First-principles data

Crystal & Symmetry & Theory & Remark & Result \\
\hline
AgHgSbSe2 & P21/m & r2SCAN+SOC & The undoped crystal's own electrons and holes change the coefficient by 10 μV/K or more up to 10¹⁸ per cm³ at 300 K, up to 10¹⁹ at 600 K and up to 10²⁰ at 900 K, and the second set's often at heavier doping and lower temperature too. Those values, of which some even have their sign reversed, hang on the gap, and on giving electrons and holes the same relaxation time. r2SCAN usually makes a gap too narrow. HSE06 gives these bands a gap of 0.33 eV & lowest principal conductivity over scattering time at 300 K without doping 0.011 ×10¹⁸ per Ω m s; lowest principal conductivity over scattering time at 600 K without doping 0.34 ×10¹⁸ per Ω m s; lowest principal conductivity over scattering time at 900 K without doping 1.3 ×10¹⁸ per Ω m s \\
Cu2HgSiTe2S2 & No. 5 & HSE06+SOC & - & electrical conductivity per relaxation time σ/τ of the undoped material at 600 K 0.00025 ×10¹⁸ per Ω m s; electrical conductivity per relaxation time σ/τ of the undoped material at 900 K 0.012 ×10¹⁸ per Ω m s \\
Li4Pt3Si & No. 155 & r2SCAN+SOC & The undoped crystal's own electrons and holes change the coefficient by 10 μV/K or more up to 10²¹ per cm³ at 300 K, up to 10²¹ at 600 K and up to 10²¹ at 900 K, and the second set's often at heavier doping and lower temperature too. Those values hang on the overlap, and on giving electrons and holes the same relaxation time. HSE06 gives these bands no gap & a-axis electrical conductivity per relaxation time σ/τ of the undoped material at 300 K 170 ×10¹⁸ per Ω m s; a-axis electrical conductivity per relaxation time σ/τ of the undoped material at 600 K 170 ×10¹⁸ per Ω m s; a-axis electrical conductivity per relaxation time σ/τ of the undoped material at 900 K 180 ×10¹⁸ per Ω m s; σc/τ (undoped, 300 K) 160 ×10¹⁸ per Ω m s; σc/τ (undoped, 600 K) 150 ×10¹⁸ per Ω m s; σc/τ (undoped, 900 K) 150 ×10¹⁸ per Ω m s \\
Th2N2Te & No. 139 & r2SCAN+SOC & - & a-axis electrical conductivity per relaxation time σ/τ of the undoped material at 900 K 0.00028 ×10¹⁸ per Ω m s; σc/τ (undoped, 900 K) 7.6e-05 ×10¹⁸ per Ω m s \\
chalcopyrite MgGeSb2 & - & HSE06+SOC & - & a-axis electrical conductivity per relaxation time σ/τ of the undoped material at 600 K 0.00074 ×10¹⁸ per Ω m s; a-axis electrical conductivity per relaxation time σ/τ of the undoped material at 900 K 0.029 ×10¹⁸ per Ω m s; σc/τ (undoped, 600 K) 0.00084 ×10¹⁸ per Ω m s; σc/τ (undoped, 900 K) 0.031 ×10¹⁸ per Ω m s \\
AgZnGaS3 & No. 8 & r2SCAN+SOC & - & electrical conductivity per relaxation time σ/τ of the undoped material in its most conductive direction at 900 K 0.0044 ×10¹⁸ per Ω m s; undoped conductivity-to-relaxation-time ratio in the second most conductive principal direction at 900 K 0.0026 ×10¹⁸ per Ω m s; lowest principal conductivity over scattering time at 900 K without doping 0.0023 ×10¹⁸ per Ω m s \\
PdTeI2 & No. 2 & r2SCAN+SOC & The undoped crystal's own electrons and holes change the coefficient by 10 μV/K or more up to 10¹⁸ per cm³ at 300 K, up to 10²⁰ at 600 K and up to 10²⁰ at 900 K, and the second set's often at heavier doping and lower temperature too. Those values, of which some even have their sign reversed, hang on the gap, and on giving electrons and holes the same relaxation time. r2SCAN usually makes a gap too narrow. HSE06 gives these bands a gap of 0.49 eV & electrical conductivity per relaxation time σ/τ of the undoped material in its most conductive direction at 300 K 0.082 ×10¹⁸ per Ω m s; electrical conductivity per relaxation time σ/τ of the undoped material in its most conductive direction at 600 K 1.4 ×10¹⁸ per Ω m s; electrical conductivity per relaxation time σ/τ of the undoped material in its most conductive direction at 900 K 4.8 ×10¹⁸ per Ω m s; undoped conductivity-to-relaxation-time ratio in the second most conductive principal direction at 300 K 0.045 ×10¹⁸ per Ω m s; undoped conductivity-to-relaxation-time ratio in the second most conductive principal direction at 600 K 0.67 ×10¹⁸ per Ω m s; undoped conductivity-to-relaxation-time ratio in the second most conductive principal direction at 900 K 2.2 ×10¹⁸ per Ω m s \\
BiAuOS & No. 12 & HSE06+SOC & - & electrical conductivity per relaxation time σ/τ of the undoped material in its most conductive direction at 300 K 1.4 ×10¹⁸ per Ω m s; electrical conductivity per relaxation time σ/τ of the undoped material in its most conductive direction at 600 K 4.6 ×10¹⁸ per Ω m s; electrical conductivity per relaxation time σ/τ of the undoped material in its most conductive direction at 900 K 8.6 ×10¹⁸ per Ω m s; undoped conductivity-to-relaxation-time ratio in the second most conductive principal direction at 300 K 0.63 ×10¹⁸ per Ω m s; undoped conductivity-to-relaxation-time ratio in the second most conductive principal direction at 600 K 2.4 ×10¹⁸ per Ω m s; undoped conductivity-to-relaxation-time ratio in the second most conductive principal direction at 900 K 4.8 ×10¹⁸ per Ω m s \\
Cs2PdAs2 & No. 63 & r2SCAN+SOC & The undoped crystal's own electrons and holes change the coefficient by 10 μV/K or more up to 10¹⁹ per cm³ at 900 K, and the second set's often at heavier doping and lower temperature too. Those values hang on the gap, and on giving electrons and holes the same relaxation time. r2SCAN usually makes a gap too narrow. HSE06 gives these bands a gap of 1.40 eV & electrical conductivity per relaxation time σ/τ of the undoped material at 600 K 0.0011 ×10¹⁸ per Ω m s; electrical conductivity per relaxation time σ/τ of the undoped material at 900 K 0.044 ×10¹⁸ per Ω m s \\
CaMg2CrN4 & Pmn21 & r2SCAN+SOC & - & a-axis electrical conductivity per relaxation time σ/τ of the undoped material at 900 K 0.00010 ×10¹⁸ per Ω m s; conductivity-to-relaxation-time ratio (undoped, b direction, 900 K) 4.6e-05 ×10¹⁸ per Ω m s; σc/τ (undoped, 900 K) 7.8e-05 ×10¹⁸ per Ω m s \\
Na2S5 & No. 62 & r2SCAN+SOC & - & a-axis electrical conductivity per relaxation time σ/τ of the undoped material at 900 K 3.8e-05 ×10¹⁸ per Ω m s; conductivity-to-relaxation-time ratio (undoped, b direction, 900 K) 5.3e-05 ×10¹⁸ per Ω m s; σc/τ (undoped, 900 K) 4.9e-05 ×10¹⁸ per Ω m s \\
rocksalt YSb & No. 225 & HSE06+SOC & - & electrical conductivity per relaxation time σ/τ of the undoped material at 300 K 98 ×10¹⁸ per Ω m s; electrical conductivity per relaxation time σ/τ of the undoped material at 600 K 99 ×10¹⁸ per Ω m s; electrical conductivity per relaxation time σ/τ of the undoped material at 900 K 100 ×10¹⁸ per Ω m s \\